formula; space group; theory; result
Br6 Cs2 Ta1; No. 225; DFT-PBEsol; "unit cell volume 1205 Å³; number of formula units Z 4"
α-quartz SiO2; P3121; MACE-MPA-0+D3(BJ) (machine-learned potential); "unit-cell volume 113.8 Å³; number of atoms in the cell 9; volume per atom 12.65 Å³"
C1 Li1 Si1; No. 164; DFT-HSE06; unit cell volume (Z = 2) 73.86 Å³
Cl5 Mn2; No. 15; DFT-r2SCAN; cell volume (Z = 4) 660.5 Å³